DFT results

formula, symmetry, theory, result
CuMg2AlTe4, I-42m, HSE06 hybrid DFT, conventional cell volume 490.1 Å³; number of formula units Z 2; volume per atom 30.63 Å³
ScTi, P-6m2, r2SCAN meta-GGA, conventional cell volume (Z = 1) 41.80 Å³
CdMg3S3Te, P3m1, DFT (PBEsol), conventional cell volume 203.9 Å³; number of formula units Z 1
Ag2BeSiO4, Pca21, r2SCAN meta-GGA, conventional cell volume 710.4 Å³; number of formula units Z 8
KLaNb2O7, Amm2, r2SCAN+rVV10, conventional cell volume (Z = 2) 329.3 Å³
ScIn2YN4, R3m, rev-vdW-DF2, "conventional cell volume (hexagonal axes, 24 atoms) 308.9 Å³"
Mg3Hf2In3, Pmmm, r2SCAN meta-GGA, conventional cell volume 168.4 Å³; number of formula units Z 1; volume per atom 21.05 Å³
TiNb6Rh, Cmmm, r2SCAN meta-GGA, conventional cell volume (Z = 2) 274.9 Å³
CsVF4, P4/mmm, r2SCAN+U, conventional cell volume 204.0 Å³; number of formula units Z 2
Ga3RhO6, R3, r2SCAN+rVV10, conventional cell volume (hexagonal axes) 295.2 Å³; number of atoms in the cell 30
TiNbS4, P2/m, r2SCAN+rVV10, conventional cell volume 116.0 Å³; number of atoms in the cell 6; volume per atom 19.34 Å³
TiWMoCo, Imm2, r2SCAN meta-GGA, conventional cell volume (8 atoms) 118.1 Å³